Computed values

r2SCAN+U run on SrCoTaO5 (C2/c, #15) finished: electron density of states mass = 10 m_e, effective density of conduction states at 300 K = 7.9e+20 per cm³, distance to the next conduction band of its spin = 0.00 eV, hole mass = 5.7 m_e, hole density of states mass = 9.1 m_e, effective density of valence states at 300 K = 6.9e+20 per cm³
r2SCAN+rVV10 run on C17H13F4NO (P-1, #2) finished: electron density of states mass = 13 m_e, effective density of conduction states at 300 K = 1.1e+21 per cm³, distance to the next conduction band = 0.06 eV, hole mass = 11 m_e, hole density of states mass = 9.9 m_e, effective density of valence states at 300 K = 7.8e+20 per cm³
r²SCAN run on PbRhIO6 (P312) finished: electron density of states mass = 1.1 m_e, effective density of conduction states at 300 K = 2.7e+19 per cm³, distance to the next conduction band = 1.22 eV, hole mass = 2.9 m_e, hole density of states mass = 5.3 m_e, effective density of valence states at 300 K = 3.1e+20 per cm³
r²SCAN run on TlAgCaF6 (P42nm) finished: electron density of states mass = 0.66 m_e, effective density of conduction states at 300 K = 1.3e+19 per cm³, distance to the next conduction band = 0.74 eV, hole mass = 4.9 m_e, hole density of states mass = 20 m_e, effective density of valence states at 300 K = 2.3e+21 per cm³
r2SCAN+rVV10 run on C18H12Br2S4 (P21/c) finished: electron density of states mass = 2.3 m_e, effective density of conduction states at 300 K = 8.5e+19 per cm³, distance to the next conduction band = 0.00 eV, hole mass = 2.7 m_e, hole density of states mass = 4.3 m_e, effective density of valence states at 300 K = 2.2e+20 per cm³
r²SCAN run on BaCe2FeS5 (I4/mcm, #140) finished: electron density of states mass = 5.8 m_e, effective density of conduction states at 300 K = 3.5e+20 per cm³, distance to the next conduction band of its spin = 0.02 eV, distance to the conduction bottom of the other spin = 0.19 eV, hole density of states mass = 16 m_e, effective density of valence states at 300 K = 1.7e+21 per cm³
r²SCAN run on LaScMoO6 (P312, #149) finished: electron density of states mass = 3.2 m_e, effective density of conduction states at 300 K = 1.4e+20 per cm³, distance to the next conduction band = 0.16 eV, hole mass = 2.7 m_e, hole density of states mass = 6.3 m_e, effective density of valence states at 300 K = 4e+20 per cm³
r²SCAN run on AlTiTaO6 (P42nm, #102) finished: electron density of states mass = 1.7 m_e, effective density of conduction states at 300 K = 5.8e+19 per cm³, distance to the next conduction band = 0.23 eV, hole mass = 1.8 m_e, hole density of states mass = 1.9 m_e, effective density of valence states at 300 K = 6.5e+19 per cm³
r²SCAN run on Sr2PdTiO6 (I4/m, #87) finished: electron density of states mass = 1.7 m_e, effective density of conduction states at 300 K = 5.5e+19 per cm³, distance to the next conduction band = 0.08 eV, hole mass = 2.7 m_e, hole density of states mass = 9.3 m_e, effective density of valence states at 300 K = 7.1e+20 per cm³
r2SCAN+rVV10 run on IF3 (Pnma, #62) finished: electron density of states mass = 3.5 m_e, effective density of conduction states at 300 K = 1.7e+20 per cm³, distance to the next conduction band = 0.00 eV, hole mass = 2.2 m_e, hole density of states mass = 4.1 m_e, effective density of valence states at 300 K = 2.1e+20 per cm³
r²SCAN run on ScRhO3 (P21/c, #14) finished: electron density of states mass = 8.7 m_e, effective density of conduction states at 300 K = 6.5e+20 per cm³, distance to the next conduction band = 0.00 eV, hole mass = 2.4 m_e, hole density of states mass = 2.3 m_e, effective density of valence states at 300 K = 8.9e+19 per cm³
r²SCAN run on Ca3AgO4 (Cmmm) finished: electron density of states mass = 3.4 m_e, effective density of conduction states at 300 K = 1.6e+20 per cm³, distance to the next conduction band of its spin = 3.43 eV, hole mass = 2.9 m_e, hole density of states mass = 9.1 m_e, effective density of valence states at 300 K = 6.9e+20 per cm³
r2SCAN+rVV10 run on Cs3Sr2Br7 (I4/mmm, #139) finished: electron density of states mass = 0.39 m_e, effective density of conduction states at 300 K = 6e+18 per cm³, distance to the next conduction band = 0.46 eV, hole mass = 4.8 m_e, hole density of states mass = 6.0 m_e, effective density of valence states at 300 K = 3.7e+20 per cm³
r2SCAN+U run on KMn2O4 (P-1) finished: electron density of states mass = 3.7 m_e, effective density of conduction states at 300 K = 1.8e+20 per cm³, distance to the next conduction band of its spin = 0.80 eV, hole mass = 2.5 m_e, hole density of states mass = 3.9 m_e, effective density of valence states at 300 K = 2e+20 per cm³
r2SCAN+rVV10 run on h-BN finished: electron density of states mass = 2.4 m_e, effective density of conduction states at 300 K = 9.5e+19 per cm³, distance to the next conduction band = 1.06 eV, hole mass = 1.7 m_e, hole density of states mass = 7.5 m_e, effective density of valence states at 300 K = 5.1e+20 per cm³
r²SCAN run on Sc3Np(BO3)4 (C2, #5) finished: electron density of states mass = 20 m_e, effective density of conduction states at 300 K = 2.2e+21 per cm³, distance to the next conduction band of its spin = 0.00 eV, distance to the conduction bottom of the other spin = 0.48 eV, hole mass = 37 m_e, hole density of states mass = 19 m_e
r2SCAN+rVV10 run on Cs2Cu2NpTe4 (C2/m, #12) finished: electron density of states mass = 3.0 m_e, effective density of conduction states at 300 K = 1.3e+20 per cm³, distance to the next conduction band of its spin = 0.05 eV, hole mass = 1.0 m_e, hole density of states mass = 3.2 m_e, effective density of valence states at 300 K = 1.4e+20 per cm³
r2SCAN+rVV10 run on Rb2KInSb2 (Ibam) finished: electron density of states mass = 0.77 m_e, effective density of conduction states at 300 K = 1.7e+19 per cm³, distance to the next conduction band = 0.34 eV, hole mass = 1.9 m_e, hole density of states mass = 3.0 m_e, effective density of valence states at 300 K = 1.3e+20 per cm³
r²SCAN run on Tm4Zr3O12 (P-1, #2) finished: electron density of states mass = 2.2 m_e, effective density of conduction states at 300 K = 8.3e+19 per cm³, distance to the next conduction band = 0.33 eV, hole mass = 3.0 m_e, hole density of states mass = 4.8 m_e, effective density of valence states at 300 K = 2.6e+20 per cm³
r2SCAN+U+rVV10 run on CsTlCoCl6 (C2, #5) finished: electron density of states mass = 1.8 m_e, effective density of conduction states at 300 K = 5.9e+19 per cm³, distance to the next conduction band of its spin = 0.09 eV, hole mass = 13 m_e, hole density of states mass = 9.7 m_e, effective density of valence states at 300 K = 7.5e+20 per cm³
r2SCAN+rVV10 run on C16H21NOTi (P-1, #2) finished: electron density of states mass = 19 m_e, effective density of conduction states at 300 K = 2.1e+21 per cm³, distance to the next conduction band = 0.00 eV, hole mass = 8.7 m_e, hole density of states mass = 7.6 m_e, effective density of valence states at 300 K = 5.2e+20 per cm³
r2SCAN+rVV10 run on C20H22N2O10S2Zn (C2/m, #12) finished: electron density of states mass = 10 m_e, effective density of conduction states at 300 K = 8.3e+20 per cm³, distance to the next conduction band = 0.19 eV, hole mass = 6.0 m_e, hole density of states mass = 6.1 m_e, effective density of valence states at 300 K = 3.8e+20 per cm³
r²SCAN run on ScAl3C3 (P63/mmc, #194) finished: electron density of states mass = 1.1 m_e, effective density of conduction states at 300 K = 3e+19 per cm³, distance to the next conduction band = 0.09 eV, hole mass = 0.36 m_e, hole density of states mass = 0.56 m_e, effective density of valence states at 300 K = 1e+19 per cm³
r2SCAN+rVV10 run on C7H8Br3N (P21/c, #14) finished: electron density of states mass = 7.3 m_e, effective density of conduction states at 300 K = 4.9e+20 per cm³, distance to the next conduction band = 0.00 eV, hole mass = 18 m_e, hole density of states mass = 11 m_e, effective density of valence states at 300 K = 9.5e+20 per cm³
r2SCAN+rVV10 run on C12H38CuN16O12 (P-1) finished: electron density of states mass = 13 m_e, effective density of conduction states at 300 K = 1.2e+21 per cm³, distance to the next conduction band of its spin = 0.72 eV, distance to the conduction bottom of the other spin = 0.68 eV, hole density of states mass = 9.6 m_e, effective density of valence states at 300 K = 7.5e+20 per cm³
r²SCAN run on K3ReH6 (Fm-3m, #225) finished: electron density of states mass = 6.1 m_e, effective density of conduction states at 300 K = 3.8e+20 per cm³, distance to the next conduction band of its spin = 0.00 eV, hole mass = 6.1 m_e, hole density of states mass = 7.0 m_e, effective density of valence states at 300 K = 4.7e+20 per cm³
r²SCAN run on Ag2Se (Cmcm, #63) finished: electron density of states mass = 0.46 m_e, effective density of conduction states at 300 K = 7.9e+18 per cm³, distance to the next conduction band = 0.22 eV, hole mass = 0.51 m_e, hole density of states mass = 0.81 m_e, effective density of valence states at 300 K = 1.8e+19 per cm³; vs lab value: Ag2Se (P212121): hole mass 0.54 m_e
r2SCAN+rVV10 run on Li3NpPu2Te6 (C2/m, #12) finished: electron density of states mass = 12 m_e, effective density of conduction states at 300 K = 1e+21 per cm³, distance to the next conduction band of its spin = 0.00 eV, distance to the conduction bottom of the other spin = 0.94 eV, hole mass = 0.67 m_e, hole density of states mass = 0.51 m_e
r2SCAN+rVV10 run on LaGdH2Cl4 (P-6m2, #187) finished: electron density of states mass = 36 m_e, effective density of conduction states at 300 K = 5.3e+21 per cm³, distance to the next conduction band of its spin = 0.00 eV, hole mass = 6.4 m_e, hole density of states mass = 8.4 m_e, effective density of valence states at 300 K = 6.1e+20 per cm³
r2SCAN+U run on NiP4O11 (P-1, #2) finished: electron density of states mass = 10 m_e, effective density of conduction states at 300 K = 8.1e+20 per cm³, distance to the next conduction band of its spin = 0.00 eV, distance to the conduction bottom of the other spin = 0.85 eV, hole mass = 4.4 m_e, hole density of states mass = 4.0 m_e
r²SCAN run on CaPuF6 (Fm-3m, #225) finished: electron density of states mass = 19 m_e, effective density of conduction states at 300 K = 2.1e+21 per cm³, distance to the next conduction band of its spin = 0.00 eV, distance to the conduction bottom of the other spin = 1.61 eV, hole density of states mass = 35 m_e, effective density of valence states at 300 K = 5.3e+21 per cm³
r²SCAN run on Tl2FePu3O12 (C2/m, #12) finished: electron density of states mass = 3.6 m_e, effective density of conduction states at 300 K = 1.7e+20 per cm³, distance to the next conduction band of its spin = 0.00 eV, distance to the conduction bottom of the other spin = 0.12 eV, hole mass = 4.9 m_e, hole density of states mass = 5.7 m_e